Computed values

| Crystal | Symmetry | Functional | Long-wavelength limit of the optical refractive index n$_{∞}$ | High-frequency dielectric constant ε$_{∞}$ | n(589 nm) | Birefringence Δn at long wavelengths | Birefringence at 589 nm | Abbe number |
|---|---|---|---|---|---|---|---|---|
| trigonal AlBaF$_{6}$In | P3m1 | r2SCAN shifted to the HSE06 gap | 1.69 | 2.87 | 1.73 | 0.026 | 0.028 | 28 |